Calculated properties

chalcopyrite CuBS₂ by DFT (r2SCAN) -> conventional cell volume (Z = 4) 225.0 Å³
monoclinic LiCu₃AlSbO₆ (C2) by DFT (r2SCAN) -> cell volume (24 atoms) 264.7 Å³
cubic Gd₃Co₆Ga₂ (Im3̄m) by PBE+U -> cell volume V (Z = 4) 715.0 Å³, volume per atom 16.25 Å³
monoclinic tin tetrachloride (P2/c) by DFT-LDA -> conventional cell volume (10 atoms) 242.3 Å³
hexagonal TaCu₂ (P6/mmm) by DFT (PBEsol) -> conventional cell volume 39.86 Å³, number of formula units Z 1
rhombohedral Bi₂SnTe₄ (R3̄m) by vdW-DF3-opt2 -> volume of the unit cell (hexagonal axes, Z = 3) 708.5 Å³
orthorhombic La₃AlGe (Fmmm) by DFT (r2SCAN) -> cell volume 1146 Å³, number of atoms in the cell 40, volume per atom 28.65 Å³
TaFeP (Pnma) by PET-OMat-S (machine-learned potential) -> unit cell volume (12 atoms) 152.1 Å³